Computed values

Compound, Symmetry, Theory, Result
Mg2Rh5ZnSi2, No. 127, r2SCAN, cell volume 289.4 Å³; number of atoms in the cell 20
SrCaS2, No. 123, PET-MAD-S 1.6 (machine-learned potential), cell volume 102.2 Å³; number of atoms in the cell 4
Cd4Te3Se, No. 215, PBEsol, cell volume 261.2 Å³; number of atoms in the cell 8
orthorhombic MnP, Pnma, r2SCAN, cell volume (8 atoms) 98.72 Å³; volume per atom 12.34 Å³